DFT results

RhPdGe in No. 216 was studied in r2SCAN, where its shortest Pd–Ge bond length equals 2.49 angstrom and its shortest Rh–Ge bond length equals 2.49 angstrom.
Si₂C₃ in No. 74 (+2.4% biaxial strain in the (010) plane, other dimensions held) was studied in rVV10 (remark: doubtful: the k-mesh, or the interpolation on it, may be too coarse), where its D(E) averaged from about 0.2 eV below to about 0.2 eV above EF equals 0.240 states/eV per atom.
Tl3W2Cl9 in P63/mmc was studied in r2SCAN+U+rVV10, where its volume per atom equals 26.1 Å³ per atom.
Within r2SCAN, Nb₃MnRu₄ in No. 47 is found to have a Nb 4d contribution to N(EF) in states per eV per Nb atom of 0.56, a Mn 3d contribution to N(EF) in states per eV per Mn atom of 0.17 and a Ru 4d contribution to N(EF) in states per eV per Ru atom of 0.40.
Ta₂Ru₃Ge in No. 123 was studied in r2SCAN, where its Fermi-level density of states equals 0.61 per eV per atom.
Li₃MnN₂ in No. 63 was studied in r2SCAN, where its volume per atom equals 10.6 Å³ per atom.
Within r2SCAN with HSE06 band edges, a chlorine-for-oxygen substitution in aluminum vanadate in No. 2 (site 2i at 0.48 0.38 0.29) (remark: further charges may be stable) is found to have an E_ZPL (hole capture, initial charge 0) of 3.05 eV, a relaxation energy for hole capture in charge state 0 of 1.01 eV, an avg. phonon energy (h⁺ capture at q = 0) of 81 meV, a lower-bound Huang-Rhys factor for capture of a hole by the defect with charge 0 of 12.4, a classical nonradiative hole-trapping barrier (defect charge 0 before capture) of 1.03 eV and an emission peak energy for radiative hole capture in charge state 0 of 2.04 eV.
Within r2SCAN, a neutral selenium-on-tellurium antisite (site 1 of 3) in W₃MoSe₂Te₆ in No. 187 (36-atom cell, from the pure elements) (remark: doubtful: it includes the strain energy of another functional's geometry) is found to have an E_f of -0.84 eV.
Within r2SCAN, Rh₂Ni₇ in No. 69 is found to have a volume per atom of 11.4 Å³ per atom.
Within r2SCAN, Ca₂CuAu in No. 38 is found to have a real part of the dielectric function at 633 nm of -4.6 and an imaginary part of the dielectric function at 633 nm of 11.
Within PBEsol+DMFT, Zn₂V₃MnO₈ in No. 166 (+1.5% biaxial strain in the (0001) plane, other dimensions held) is found to have a maximum long-time d-shell magnetic moment in the paramagnetic phase of 4.660 μB and a highest instantaneous on-site magnetic moment of the d electrons of 4.698 μB.
A phosphorus-for-sulfur substitution (site 2 of 3) in magnesium sulfide in No. 186 (1 in 24) was studied in r2SCAN, where its a equals 4.002 angstrom, its cell parameter along the c axis equals 19.64 angstrom, its average of the 4 shortest interatomic distances from the doping site equals 2.530 angstrom and its relative change in volume per atom equals 0.527 %.
A tellurium-on-zinc antisite in Zn₂TeSe in No. 156 (site 1b at 1/3 2/3 0.47) was studied in r2SCAN+rVV10 with HSE06 band edges, where its zero-phonon line energy E_ZPL for capture of an electron by the defect with charge +1 equals 0.92 eV, its reorganisation energy λ for electron capture by a centre of charge +1 equals 0.36 eV, its avg. phonon energy (e⁻ capture at q = +1) equals 18 meV, its lower-bound estimate of the Huang–Rhys parameter S for electron trapping in charge state +1 equals 20.3, its classical energy barrier to non-radiative electron capture by the defect in charge state +1 equals 0.22 eV and its luminescence band maximum for radiative capture of an electron by the defect with charge +1 equals 0.56 eV.
Within r2SCAN, ThRh₂B₂C in No. 139 is found to have a plasma frequency of 4.29 eV, a Fermi velocity vF (rms) of 7.22 ×10⁵ m/s, a ρλ of 19.8 ×10⁻¹⁶ Ω m², a lowest Drude plasma frequency of 3.99 eV, a largest principal plasma frequency of 4.83 eV and a product of resistivity and electron mean free path along the most favourable axis of 15.6 ×10⁻¹⁶ Ω m².
Y₂AlGaW₂O₁₂ in No. 147 was studied in PET-OMAD-S (machine-learned potential), where its lowest optical phonon frequency at Γ (imaginary shown as negative) equals 118.9 1/cm.
Within r2SCAN, V₆RhGe in No. 200 (remark: metallic, and in good metals electrons carry most of the heat) is found to have a bulk/shear modulus ratio of 2.14, a longitudinal speed of sound of 6.79 km s⁻¹, a transverse wave speed cT of 3.64 km s⁻¹, an average acoustic velocity of 4.07 km s⁻¹, a TD of 511 K and a κ_min of 1.4 W/m·K.
LaMg₂AuIn in No. 107 was studied in r2SCAN, where its enthalpy of formation equals -0.56 eV per atom.
Within r2SCAN, Ga2AlN3 in Imm2 (remark: signs depend on the cell's orientation) is found to have a SHG tensor component d32 of -3.20 pm/V, a SHG tensor component d31 of 3.11 pm/V and a SHG tensor component d33 of -0.06 pm/V.
niobium diphosphide in No. 12 was studied in HSE06 + spin-orbit coupling, where its intrinsic conductivity per unit relaxation time (σ/τ) along the best-conducting principal axis at T = 300 K equals 34 ×10¹⁸ per Ω m s, its intrinsic conductivity per unit relaxation time (σ/τ) along the best-conducting principal axis at T = 600 K equals 41 ×10¹⁸ per Ω m s, its intrinsic conductivity per unit relaxation time (σ/τ) along the best-conducting principal axis at T = 900 K equals 51 ×10¹⁸ per Ω m s, its electrical conductivity divided by relaxation time (undoped, second-best conducting axis, 300 K) equals 11 ×10¹⁸ per Ω m s, its electrical conductivity divided by relaxation time (undoped, second-best conducting axis, 600 K) equals 14 ×10¹⁸ per Ω m s and its electrical conductivity divided by relaxation time (undoped, second-best conducting axis, 900 K) equals 20 ×10¹⁸ per Ω m s.
Within r2SCAN+rVV10, a bilayer with BiOBr on top of Bi₂Te₃ is found to have an adhesion energy of 11.8 meV Å⁻² and an interlayer separation of 3.59 angstrom.
SrIn₂Al₂ in No. 139 was studied in r2SCAN, where its zz component of the Sr electric-field-gradient tensor in its principal axis system equals 1.59 ×10²¹ V/m², its strontium electric field gradient (EFG) asymmetry parameter equals 0.00, its magnitude of the Sr quadrupole coupling constant equals 11.8 MHz, its highest nuclear quadrupole resonance frequency of strontium equals 1.96 MHz, its zz component of the Al electric-field-gradient tensor in its principal axis system equals -1.62 ×10²¹ V/m² and its aluminum electric field gradient (EFG) asymmetry parameter equals 0.00.
Electron carriers in Al₂SnO₅ in No. 63 was studied in HSE06 + spin-orbit coupling, where its peak τ-scaled power factor σS²/τ at 300 K equals 2.6 ×10¹⁰ W/(m K² s), its peak τ-scaled power factor σS²/τ at 600 K equals 7.2 ×10¹⁰ W/(m K² s) and its peak τ-scaled power factor σS²/τ at 900 K equals 13 ×10¹⁰ W/(m K² s).
LaY₂Ru in No. 62 was studied in r2SCAN, where its magnetic moment equals 0.06 μB per atom.
Within r2SCAN + spin-orbit coupling, V₂CSb in No. 194 is found to have an orbital magnetic moment of vanadium with spins along c of -0.009 μB and a vanadium orbital moment m_orb for S ∥ a of -0.008 μB.